Simulation summary

DFT (PBEsol) run on CaLaPb6 [Fm-3m] finished: transverse wave speed cT in a polycrystalline solid = 1.407 km/s, Debye temperature ΘD from the average sound velocity = 152.8 K
DFT (PBEsol) run on Rb2Au2SeS3 [Amm2] finished: transverse wave speed cT in a polycrystalline solid = 1.481 km/s, Debye temperature ΘD from the average sound velocity = 164.4 K
PET-OMat-S (machine-learned potential) run on Zr2VCo2Cu [P21/m] finished: transverse wave speed cT in a polycrystalline solid = 2.829 km/s, Debye temperature ΘD from the average sound velocity = 384.4 K
MACE-MPA-0 (machine-learned potential) run on MnFeCo4Ga2 [R3m], R3m atomic arrangement with 75% mixed pairs finished: transverse wave speed cT in a polycrystalline solid = 3.247 km/s, Debye temperature ΘD from the average sound velocity = 472.6 K
PET-OMat-S (machine-learned potential) run on La2Sc2HfZrPt4 [C222] finished: transverse wave speed cT in a polycrystalline solid = 1.520 km/s, Debye temperature ΘD from the average sound velocity = 179.1 K
EAM (force field) run on Mg4Cu3AgAl4 [P2/m] finished: transverse wave speed cT in a polycrystalline solid = 2.545 km/s, Debye temperature ΘD from the average sound velocity = 329.7 K
DFT (PBEsol) run on ZnY4Se7 [Cm] finished: transverse wave speed cT in a polycrystalline solid = 2.303 km/s, Debye temperature ΘD from the average sound velocity = 266.2 K
DFT (PBEsol) run on Li2ZnBrCl3 [Cm] finished: transverse wave speed cT in a polycrystalline solid = 1.598 km/s, Debye temperature ΘD from the average sound velocity = 185.9 K